crystal & symmetry & functional & remark & asymptotic Curie temperature [K] \\
\hline
Cu6ScO8 & Fm-3m & r²SCAN & - & -138 \\
Ra2YWO6 & R-3m & r2SCAN+U & - & 4.5 \\
Fr2Mn3S4 & Ibam & r²SCAN & - & -1550 \\
Cu3Fe2(SeO3)6 & P2_1/c & r2SCAN+U & - & -81 \\
GdRuO4 & P-1 & r²SCAN & - & -69 \\
Mn5(TeO3)4Cl2 & P2_1/c & r2SCAN+U+rVV10 & - & -78 \\
La3Mn2Sb3O14 & R-3m & r2SCAN+U & - & -5.8 \\
AgNiCoF6 & C2/c & r2SCAN+U & - & -20 \\
TaMnFe2C & P4/mmm & r²SCAN & - & -1110 \\
Ca2CoAuN & P4/mmm & r²SCAN & - & -655 \\
NiInGaF6 & P312 & r2SCAN+U & - & -1.1 \\
Cr6RuSi & Pm-3 & r²SCAN & With all its spins parallel, the crystal lies 59 meV per spin above this order in r2SCAN, which is far less than in the model. So its spins don't follow the model, and none of these values can be relied on & -3170 \\
NiNb2O6 & P-1 & r2SCAN+U & - & 10 \\
SrRh & Pnma & r²SCAN & - & 159 \\
Mn(OH)Br & C2/m & r2SCAN+U+rVV10 & - & -9.5 \\
RbFeP2O7 & P2_1/c & r2SCAN+U & - & -59 \\
Ti3Ta & Imm2 & r²SCAN & The state that began with all its spins parallel has lost its moments, and lies 3.7 meV per spin above this order in r2SCAN, which is far less than parallel spins do in the model. So its spins don't follow the model, and none of these values can be relied on & -75 \\
TiCoRhZn & F-43m & r²SCAN & - & -126 \\
Mg3CrBr8 & C2/m & r2SCAN+U+rVV10 & - & 2.3 \\
K3V2Cl9 & P6_3/mmc & r2SCAN+U+rVV10 & Some of its fitted couplings may be false, so none of these values can be relied on & 1.3 \\